Calculated properties

Crystal; Space group; Method; Result
monoclinic Li3Y2TiS6; No. 12; r2SCAN; V/N 19.2 Å^3/atom
triclinic Co5(P2O7)4; No. 2; r2SCAN+U; ΔE_f -1.91 eV per atom
Mg2Cd2Zn3S7; Cm; r2SCAN; calculated lowest direct band-gap energy E_dir 2.543 eV
rhombohedral ordered BaCdPBr0.25Cl0.75; No. 160; rev-vdW-DF2; ΔE_f -1.23 eV per atom
tetragonal TiMn2Ga; No. 123; WC; "density of states N(E) averaged over approximately E_F ± 0.2 eV 0.516 states/eV per atom; average v_F 2.509 10⁵ m/s; spin polarisation of the electronic states near the Fermi level -53.95 %; max. atomic spin moment m_s 1.748 μ_B"
Na3LiAg4F8; C2/m; r2SCAN; energy separation ΔE to the next valence band 0.00 eV
rhombohedral ordered Rb0.5Li0.5BaI3; No. 146; r2SCAN+rVV10; "closest Li–I contact distance 3.05 Å; closest Ba–I contact distance 3.39 Å; closest Rb–I contact distance 3.48 Å"
tetragonal Zr8Mn; No. 139; r2SCAN; "elastic constant C11 143 GPa; elastic constant C12 43.6 GPa; elastic constant C13 75.6 GPa; elastic constant C33 105 GPa; elastic constant C44 52.4 GPa; elastic constant C66 12.2 GPa"